DFT results

compound  symmetry  case  method  remark  result
Pb2CeMnO6 (lead cerium manganese oxide)  No. 12  -  r2SCAN+U  -  mean local plus induced spin moment per Mn atom 3 μ_B
SrMgCo2F8  P2/m  (10-1) surface, ending in F over F and 2 F, from the bulk band edges  r2SCAN+U  -  E_vac − E_VBM 6.8 eV
Ca4BiSbS  I4mm  -  r2SCAN+rVV10  -  G 26.6 GPa; elastic modulus 66.1 GPa; Poisson's ratio 0.24; ρ_calc 4.00 g/cm^3; modulus of hydrostatic compression 42.6 GPa; elastic anisotropy index Aᵁ 1.1
Sr-Ir-Ga compound Sr2Ir3Ga9  No. 15  -  r²SCAN  -  electronic DOS at the Fermi energy 0.34 per eV per atom
V6Cr5Si  Immm  -  r²SCAN  -  shortest V–Cr distance 2.50 Å; shortest V–Si distance 2.57 Å
Ca5Ge3 (calcium germanide)  No. 140  -  r2SCAN with spin–orbit coupling  The undoped crystal's own electrons and holes change the coefficient by 10 μV/K or more up to 10²¹ per cm³ at 300 K, up to 10²¹ at 600 K and up to 10²¹ at 900 K, and the second set's often at heavier doping and lower temperature too. Those values, of which some even have their sign reversed, hang on the overlap, and on giving electrons and holes the same relaxation time. r2SCAN can close a real gap. HSE06 gives these bands no gap  thermoelectric power of the undoped crystal at 300 K with density-of-states scattering -89 μV K⁻¹; thermoelectric power of the undoped crystal at 600 K with density-of-states scattering -61 μV K⁻¹; thermoelectric power of the undoped crystal at 900 K with density-of-states scattering -59 μV K⁻¹
SrMnO2 (strontium manganese oxide)  No. 186  -  r²SCAN  -  net magnetic moment μ 0.0 Bohr magnetons per atom
Ba3Au2Zn2As4 (barium gold zinc arsenide)  No. 164  +3% [1-100] uniaxial strain, lateral dimensions fixed  r²SCAN  -  lowest zone-center optical phonon frequency (negative if imaginary) 33.45 cm-1
Zn2OSe  No. 122  -  strained cells' levels (r2SCAN, without spin-orbit coupling)  -  hole deformation potential Ξ_h 1.4 eV
ZnO2 (zinc dioxide)  No. 205  temperature: 600, bands: hse06, doping: 21  r2SCAN's bands fitted to HSE06's (with spin-orbit coupling)  -  HSE06+SOC band gap of the bands used (negative for band overlap) 4.51 eV
Ti2FeCo3  P-3m1  -  r²SCAN  -  lightness in the CIE L*a*b* color space 78; a* (CIELAB colour) 1; CIELAB b* 0.00; chroma in the CIE L*a*b* colour space 1
AuAgCl6 (gold silver chloride)  No. 148  (0001) biaxial strain, ε = -1%  r2SCAN+D3(BJ)-ATM  -  strain energy E_s 0.432 meV per atom; average in-plane stress (tensile positive) -0.307 GPa
Cs4Sb2S5  No. 8  -  r2SCAN+rVV10  -  E_hull 23 meV per atom; E_coh 3.25 eV/atom; ρ_calc 3.68 g/cm^3; DFT+SOC formation energy -1.060 eV/atom
L12 Al3Tm  -  -  r²SCAN  metallic, and in good metals electrons carry most of the heat  Pugh ratio (K/G) 1.19; compressional wave velocity 5.73 km/s; shear wave velocity 3.61 km/s; mean sound velocity v_m 3.97 km/s; Debye temperature θ_D 448 K; minimum lattice contribution to the thermal conductivity 1.0 W m⁻¹ K⁻¹
ε-iron monosilicide  -  -  PBE  -  spin magnetic moment of Fe 0.00 μ_B
alpha-aluminum(III) oxide  No. 167  Ge-for-Al substitution  HSE06  -  (+/-) charge transition level above the VBM 5.60 eV; (+/-) charge transition level below the CBM 2.51 eV
amorphous iron-tantalum-boron (76 at.% Fe, 8 at.% Ta and 16 at.% B)  -  -  r²SCAN  a learned potential made the glass  density d 8.61 g/cm^3
Ba6Mn5O16 (barium manganese oxide)  No. 64  -  r2SCAN+rVV10  -  G 53 GPa; elastic modulus 137 GPa
Ca2LiNTe  No. 123  Pb-for-Li substitution, 1 in every 6 substituted  HSE06  doubtful: it includes the strain energy of another functional's geometry  substitution energy 2.6 eV
NaF  P63/mmc  -  r2SCAN+rVV10  -  net magnetic moment μ 0.0 Bohr magnetons per atom
Cr-Pt-Au compound Cr3PtAu4  No. 65  -  HSE06  not the ground state  net magnetic moment μ 1.7 Bohr magnetons per atom
Zr-Rh-Cu-Ga compound ZrRhCuGa  No. 216  -  r²SCAN  -  volume per atom 15 A^3/atom
Zn2AuGaTe4  I-42m  -  r2SCAN+rVV10  -  modulus of the gallium nuclear quadrupole coupling e²Qq/h 3.69 MHz; highest zero-field quadrupole resonance frequency of the Ga nuclei 1.84 MHz; V_zz at the Te nucleus 17.7 ×10²¹ V/m²; quadrupole asymmetry parameter for tellurium 0.25
RbGeIO6  No. 149  -  r²SCAN  signs depend on the cell's orientation  SHG coefficient d22 -1.14 pm/V